First-principles data

1. LuNi3Si2 in P6/mmm, +0.5% biaxial strain in the (0001) plane: rev-vdW-DF2 electronic density of states near the Fermi level (within about 0.2 eV) 0.663 states/eV per atom
2. BiGaSe2Te in P3m1, +1.6% biaxial strain in the (0001) plane, other dimensions held: DFT (r2SCAN) electronic density of states near the Fermi level (within about 0.2 eV) 0.047 states/eV per atom
3. tungsten dioxide (WO2) in Fm-3m: DFT (PBEsol) electronic density of states near the Fermi level (within about 0.2 eV) 1.407 states/eV per atom, average Fermi velocity 2.107 10⁵ m/s, unscreened plasma energy averaged over polarisation directions 4.687 eV, orientation-averaged ρλ product 5.495 10⁻¹⁶ Ω m²
4. Ge6SiC in P3m1, -1.5% biaxial strain in the (0001) plane: DFT (r2SCAN) electronic density of states near the Fermi level (within about 0.2 eV) 0.066 states/eV per atom, ΔE vs. the undeformed cell 5.751 meV atom⁻¹, mean in-plane stress σ∥ (positive = tensile) -3.188 GPa
5. CuSrSb2 in P4/nmm, on the lattice of CaCuSb2: DFT (PBEsol) electronic density of states near the Fermi level (within about 0.2 eV) 0.416 states/eV per atom
6. Ir2TaMg in Pmmm: hybrid DFT (HSE06) electronic density of states near the Fermi level (within about 0.2 eV) 0.370 states/eV per atom, average Fermi velocity 5.744 10⁵ m/s, Voigt–Reuss–Hill shear modulus 105.8 GPa, E_Hill 269.7 GPa, Poisson's ratio (Voigt–Reuss–Hill average) 0.275, aggregate compressional wave velocity VP 4.639 km/s
7. TaPd in P4/nmm, +1.6% uniaxial strain along [100]: HISS electronic density of states near the Fermi level (within about 0.2 eV) 0.334 states/eV per atom, average Fermi velocity 6.396 10⁵ m/s, ΔE vs. the undeformed cell 2.121 meV atom⁻¹, σ (uniaxial, tension positive) 2.714 GPa
8. antiperovskite AuCa3N: HSE03+SOC electronic density of states near the Fermi level (within about 0.2 eV) 0.361 states/eV per atom
9. Ga3PtCd3Ge2 in P-62m: MS-B86bl (remark: doubtful) electronic density of states near the Fermi level (within about 0.2 eV) 0.434 states/eV per atom
10. PdMg3 in P6_3/mmc: DFT-LDA electronic density of states near the Fermi level (within about 0.2 eV) 0.448 states/eV per atom
11. ZnCuNiSc in F-43m: DFT-LDA electronic density of states near the Fermi level (within about 0.2 eV) 0.575 states/eV per atom, average Fermi velocity 5.241 10⁵ m/s
12. Ta3W2Mo in P3m1: MS0 electronic density of states near the Fermi level (within about 0.2 eV) 0.728 states/eV per atom
13. Sn2Zn2La3 in Immm: WC electronic density of states near the Fermi level (within about 0.2 eV) 0.882 states/eV per atom
14. Sc3CuNi2 in P4/mmm: vdW-DF3-opt2 electronic density of states near the Fermi level (within about 0.2 eV) 0.690 states/eV per atom
15. Al3AuLa2CaGe2 in Amm2: DFT (PBEsol) electronic density of states near the Fermi level (within about 0.2 eV) 0.444 states/eV per atom, Voigt–Reuss–Hill shear modulus 40.63 GPa, E_Hill 102.7 GPa, Poisson's ratio (Voigt–Reuss–Hill average) 0.264, aggregate compressional wave velocity VP 4.497 km/s, transverse wave speed cT in a polycrystalline solid 2.547 km/s
16. SbTeO in I4/mmm: DFT-LDA electronic density of states near the Fermi level (within about 0.2 eV) 0.219 states/eV per atom